Formula; Symmetry; System; Theory; Remark; Result; experiment
KTaO₃ (potassium tantalum oxide); Amm2; -; r2SCAN; -; "lattice constant a 3.990 Å; lattice constant b 5.643 Å; lattice constant c 5.643 Å; density 7.006 g/cm³; mean distance to the nearest neighbour 2.157 Å; mean distance from Ta to its 6 nearest neighbours 1.995 Å"; KTaO3 (perovskite type, Pm-3m): density = 7.013 g/cm³ (X-ray cell volume)
NiPd₂Se₆; C2/m; -; r2SCAN+rVV10; -; "reflectance (450 nm) 55 %; reflectance (550 nm) 54 %; reflectance (633 nm) 54 %; reflectance (650 nm) 53 %"; -
Mg₆InGa₃; P2₁/m; -; r2SCAN; -; "plasma frequency 5.92 eV; rms Fermi velocity 8.72 ×10⁵ m/s; resistivity times mean free path 13.0 ×10⁻¹⁶ Ω m²; lowest plasma frequency 5.42 eV; highest plasma frequency 6.31 eV; resistivity times mean free path along best axis 11.8 ×10⁻¹⁶ Ω m²"; -
NaLiZnH₄; Cmcm; -; r2SCAN; -; "hole mass (along a) 1.2 m_e; hole mass (along c) 1.2 m_e; hole mass (along b) 1.9 m_e"; -
TaRh₃Co₃Al; Amm2; +0.75% [001]/[010] shear strain; AM05; -; density of states within about 0.2 eV of the Fermi level 0.993 states/eV per atom; -
C6H5NO7PbS; P-1; -; r2SCAN+rVV10; -; "mean Bader basin volume (N) 6.7 Å³; mean Bader basin volume (H) 4.1 Å³; mean Bader basin volume (Pb) 21.7 Å³; mean Bader basin volume (C) 10.0 Å³; mean Bader basin volume (O) 15.8 Å³; mean Bader basin volume (S) 5.1 Å³"; -
cubic mercury(II) telluride; F-43m; holes; r2SCAN + spin-orbit coupling; The undoped crystal's own electrons and holes change the coefficient by 10 μV/K or more up to 10¹⁹ per cm³ at 300 K, up to 10¹⁹ at 600 K and up to 10²⁰ at 900 K, and the second set's often at heavier doping and lower temperature too. Those values, of which some even have their sign reversed, hang on the gap, and on giving electrons and holes the same relaxation time. r2SCAN can close a real gap. HSE06 gives these bands no gap; "highest power factor over relaxation time (300 K) 3.9 ×10¹⁰ W/(m K² s); highest power factor over relaxation time (600 K) 12 ×10¹⁰ W/(m K² s); highest power factor over relaxation time (900 K) 28 ×10¹⁰ W/(m K² s)"; -
(111)-oriented B2 PdAl surface; -; terminated by half a layer of Pd, with Al beneath; r2SCAN; -; outer atoms move out from slab middle (Pd) -0.33 Å; -
Ba₂HfS₄(001) with an InP(110) overlayer; -; -; r2SCAN+rVV10; -; "work of separation 0.456 J/m²; shortest distance across 2.60 Å; interface dipole 1.52 eV"; -
Mn₂RhSi; F-43m; -; r2SCAN; -; "permittivity at 633 nm (ε1) 8.2; permittivity at 633 nm (ε2) 20"; -
AgCrSnSe2S2; Imm2; at 600 K; r2SCAN; -; "frequency below which heat is carried in 100 nm grains (50%) 37 cm-1; frequency below which heat is carried in 100 nm grains (90%) 102 cm-1"; -
Cs₂O (cesium monoxide); R-3m; -; r2SCAN+D3(BJ); -; hole mass (harmonic mean over directions) 2.816 m_e; -
TiFeIr6; P-6m2; -; WC; not the ground state; "density of states within about 0.2 eV of the Fermi level 0.809 states/eV per atom; spin polarisation near the Fermi level 32.11 %; largest spin moment on one atom 2.217 μB"; -
InSb(110)/ZnSe(110) heterojunction; -; -; r2SCAN+rVV10 with HSE06 band edges; -; "valence offset (film less substrate) 1.24 eV; conduction offset (film less substrate) -1.01 eV"; -
PbMg₄S₃Se₂; I4mm; -; r2SCAN-L; -; electron effective mass 0.37 electron masses; -
(01-12)-oriented SrCaBiTaO₆ surface; R3; -; r2SCAN; -; surface energy 0.77 J/m²; -